First-principles data

Q: What does r2SCAN+rVV10 give for NpSe3 (space group P21/m)?
A: The rigidity modulus is 16.4 GPa, the elastic modulus is 42.0 GPa, the Poisson coefficient is 0.28, the density ρ is 7.26 g/cc, the incompressibility K is 29.5 GPa and the universal anisotropy index (5G_V/GR + KV/KR − 6) is 1.5.

Q: What does r2SCAN give for VIr5Al4 (space group #123)?
A: The rigidity modulus is 138 GPa, the elastic modulus is 350 GPa, the Poisson coefficient is 0.27, the density ρ is 13.8 g/cc, the incompressibility K is 252 GPa and the universal anisotropy index (5G_V/GR + KV/KR − 6) is 0.23.

Task: estimate the r2SCAN result for Sr4Mg3In (space group #123).
Answer: rigidity modulus 14.4 GPa, elastic modulus 35.6 GPa, Poisson coefficient 0.24, density ρ 3.11 g/cc, incompressibility K 22.8 GPa and universal anisotropy index (5G_V/GR + KV/KR − 6) 2.0

Q: What does r2SCAN+rVV10 give for MoO2(TeO3) (space group P21/c)?
A: The rigidity modulus is 14.7 GPa, the elastic modulus is 39.1 GPa, the Poisson coefficient is 0.33, the density ρ is 5.36 g/cc, the incompressibility K is 35.9 GPa and the universal anisotropy index (5G_V/GR + KV/KR − 6) is 9.9.

Task: estimate the r2SCAN result for Ag4F3 (space group #38).
Answer: rigidity modulus 13.6 GPa, elastic modulus 38.3 GPa, Poisson coefficient 0.41, density ρ 7.98 g/cc, incompressibility K 68.0 GPa and universal anisotropy index (5G_V/GR + KV/KR − 6) 1.4

Task: estimate the r2SCAN result for HfCoGe2 (space group #55).
Answer: rigidity modulus 89 GPa and elastic modulus 222 GPa

Q: What does r2SCAN+rVV10 give for wurtzite CdSe?
A: The rigidity modulus is 14.0 GPa, the elastic modulus is 38.8 GPa, the Poisson coefficient is 0.38, the density ρ is 5.59 g/cc, the incompressibility K is 53.9 GPa and the universal anisotropy index (5G_V/GR + KV/KR − 6) is 0.22.
In the lab, CdSe (P63mc) shows a shear modulus of 15 GPa (polycrystal, 298 K), a Young's modulus of 50 GPa, a Poisson's ratio of 0.37, a density of 5.74 g/cm³ (300 K) and a bulk modulus of 55 GPa.

Q: What does r2SCAN give for InB3O6 (space group R3)?
A: The rigidity modulus is 66 GPa and the elastic modulus is 170 GPa.

Task: estimate the r2SCAN result for Mn3Rh13 (space group #38).
Answer: rigidity modulus 127 GPa, elastic modulus 322 GPa, Poisson coefficient 0.27, density ρ 11.4 g/cc, incompressibility K 231 GPa and universal anisotropy index (5G_V/GR + KV/KR − 6) 0.44

Q: What does r2SCAN give for Zr2MnCo4SnSb2 (space group P3m1)?
A: The rigidity modulus is 79 GPa and the elastic modulus is 200 GPa.

Q: What does PBEsol give for V3MnFe2C (space group Fd-3m)?
A: The rigidity modulus is 136 GPa and the elastic modulus is 350 GPa.

Task: estimate the r2SCAN result for Mg3ZnO4 (space group #221).
Answer: rigidity modulus 119 GPa and elastic modulus 290 GPa

Task: estimate the r2SCAN result for YSc2CuAl3Ge2 (space group Amm2).
Answer: rigidity modulus 62.9 GPa, elastic modulus 155 GPa, Poisson coefficient 0.23, density ρ 4.81 g/cc, incompressibility K 96.4 GPa and universal anisotropy index (5G_V/GR + KV/KR − 6) 0.33

Q: What does r2SCAN give for Ho3ReO7 (space group #20)?
A: The rigidity modulus is 84.0 GPa, the elastic modulus is 215 GPa, the Poisson coefficient is 0.28, the density ρ is 9.25 g/cc, the incompressibility K is 158 GPa and the universal anisotropy index (5G_V/GR + KV/KR − 6) is 0.22.

Q: What does r2SCAN give for CaPtIn5 (space group #123)?
A: The rigidity modulus is 27.0 GPa, the elastic modulus is 70.7 GPa, the Poisson coefficient is 0.31, the density ρ is 8.08 g/cc, the incompressibility K is 62.0 GPa and the universal anisotropy index (5G_V/GR + KV/KR − 6) is 0.31.

Q: What does r2SCAN give for Zr3Cr2Ga6 (space group #59)?
A: The rigidity modulus is 72.8 GPa, the elastic modulus is 178 GPa, the Poisson coefficient is 0.22, the density ρ is 7.02 g/cc, the incompressibility K is 107 GPa and the universal anisotropy index (5G_V/GR + KV/KR − 6) is 0.07.